[r²SCAN] Sc3HfFe8 [R3m]: energy above the convex hull = 0.0 meV atom⁻¹, cohesive energy per atom = 4.85 eV/atom, density of states at the Fermi energy = 0.28 per eV per atom, γ_band = 7.9 mJ/(mol K²), density = 7.25 g cm⁻³, formation energy E_f calculated with spin–orbit coupling (SOC) = -0.200 eV/atom
[r²SCAN] Sr₃Pt₇Ag₂ [R3̄m]: energy above the convex hull = 13 meV atom⁻¹, cohesive energy per atom = 4.96 eV/atom, density of states at the Fermi energy = 0.50 per eV per atom, γ_band = 14.2 mJ/(mol K²), density = 12.93 g cm⁻³, formation energy E_f calculated with spin–orbit coupling (SOC) = -0.692 eV/atom
[r²SCAN] CePdZn [P-62m]: energy above the convex hull = 14 meV atom⁻¹, cohesive energy per atom = 3.85 eV/atom, density of states at the Fermi energy = 1.00 per eV per atom, γ_band = 7.11 mJ/(mol K²), density = 8.23 g cm⁻³
[r²SCAN] Sr3Ni2P3 [Cmcm]: energy above the convex hull = 129 meV atom⁻¹, cohesive energy per atom = 4.04 eV/atom, density of states at the Fermi energy = 0.29 per eV per atom, γ_band = 5.52 mJ/(mol K²), density = 4.68 g cm⁻³
[r2SCAN+rVV10] Hg₅TeS₄ [P3m1]: energy above the convex hull = 63 meV atom⁻¹, cohesive energy per atom = 2.02 eV/atom, density of states at the Fermi energy = 0.05 per eV per atom, γ_band = 1.2 mJ/(mol K²), density = 7.66 g cm⁻³, formation energy E_f calculated with spin–orbit coupling (SOC) = -0.176 eV/atom
[r²SCAN] Ti₄VFe₅ [P4/mmm]: energy above the convex hull = 20 meV atom⁻¹, cohesive energy per atom = 4.86 eV/atom, density of states at the Fermi energy = 0.58 per eV per atom, γ_band = 13.6 mJ/(mol K²), density = 6.50 g cm⁻³
[r²SCAN] NiAuSn [F4̄3m]: energy above the convex hull = 66 meV atom⁻¹, cohesive energy per atom = 3.87 eV/atom, density of states at the Fermi energy = 0.50 per eV per atom, γ_band = 3.54 mJ/(mol K²), density = 11.47 g cm⁻³, formation energy E_f calculated with spin–orbit coupling (SOC) = -0.095 eV/atom
[r²SCAN] ScNb₆Sn₅ [R3̄m]: energy above the convex hull = 0.0 meV atom⁻¹, cohesive energy per atom = 5.22 eV/atom, density of states at the Fermi energy = 0.37 per eV per atom, γ_band = 10.3 mJ/(mol K²), density = 8.02 g cm⁻³, formation energy E_f calculated with spin–orbit coupling (SOC) = -0.311 eV/atom
[r²SCAN] HfPd₅Au₆ [Immm]: energy above the convex hull = 57 meV atom⁻¹, cohesive energy per atom = 4.27 eV/atom, density of states at the Fermi energy = 0.38 per eV per atom, γ_band = 10.8 mJ/(mol K²), density = 15.87 g cm⁻³, formation energy E_f calculated with spin–orbit coupling (SOC) = -0.329 eV/atom
[r²SCAN] Ti4Co7Ge6 [Im-3m]: energy above the convex hull = 30 meV atom⁻¹, cohesive energy per atom = 4.84 eV/atom, density of states at the Fermi energy = 0.49 per eV per atom, γ_band = 19.7 mJ/(mol K²), density = 7.83 g cm⁻³
[r²SCAN] ZrNi₅Sb [P4/mmm]: energy above the convex hull = 145 meV atom⁻¹, cohesive energy per atom = 4.71 eV/atom, density of states at the Fermi energy = 0.48 per eV per atom, γ_band = 7.98 mJ/(mol K²), density = 8.48 g cm⁻³, formation energy E_f calculated with spin–orbit coupling (SOC) = -0.206 eV/atom
[r²SCAN] Ti4GeSi7 [I212121]: energy above the convex hull = 45 meV atom⁻¹, cohesive energy per atom = 5.11 eV/atom, density of states at the Fermi energy = 0.36 per eV per atom, γ_band = 10.2 mJ/(mol K²), density = 4.49 g cm⁻³
[r²SCAN] MgGaAl₄ [Cmmm]: energy above the convex hull = 68 meV atom⁻¹, cohesive energy per atom = 3.14 eV/atom, density of states at the Fermi energy = 0.35 per eV per atom, γ_band = 4.98 mJ/(mol K²), density = 3.31 g cm⁻³
[r²SCAN] TaVRh₂ [P4/mmm]: energy above the convex hull = 58 meV atom⁻¹, cohesive energy per atom = 6.35 eV/atom, density of states at the Fermi energy = 0.53 per eV per atom, γ_band = 5.04 mJ/(mol K²), density = 12.46 g cm⁻³, formation energy E_f calculated with spin–orbit coupling (SOC) = -0.468 eV/atom
[r²SCAN] Ca₅LaS₆ [C2/m]: energy above the convex hull = 40 meV atom⁻¹, cohesive energy per atom = 5.09 eV/atom, density of states at the Fermi energy = 0.20 per eV per atom, γ_band = 5.8 mJ/(mol K²), density = 3.13 g cm⁻³
[r²SCAN] Ba₂NiOsO₆ [Fm3̄m]: energy above the convex hull = 0.0 meV atom⁻¹, cohesive energy per atom = 5.45 eV/atom, density of states at the Fermi energy = 0.62 per eV per atom, γ_band = 14.6 mJ/(mol K²), density = 7.93 g cm⁻³, formation energy E_f calculated with spin–orbit coupling (SOC) = -2.068 eV/atom